Computed values

W₀.₈₇₅Cr₀.₁₂₅Te₂ in P6₃/mmc, no. 194, random solid solution | r2SCAN+rVV10 | mean abs. μ_spin in Cr spheres 2.46 μB | mean abs. μ_spin in W spheres 0.10 μB
La₃Ir₀.₅Nb₀.₅O₇ in Cmcm, no. 63, random solid solution | DFT-r2SCAN | mean abs. μ_spin in Ir spheres 0.80 μB
Cr₀.₅Zn₀.₅Pt₃ in Pm3̄m, no. 221, random solid solution | DFT-r2SCAN | mean abs. μ_spin in Cr spheres 3.06 μB
CrNbB₃ in Cmcm, no. 63, random solid solution | DFT-r2SCAN | mean abs. μ_spin in Cr spheres 1.81 μB
GdAl₀.₅Ga₀.₅O₃ in Pnma, no. 62, random solid solution | DFT-r2SCAN | mean abs. μ_spin in Gd spheres 6.86 μB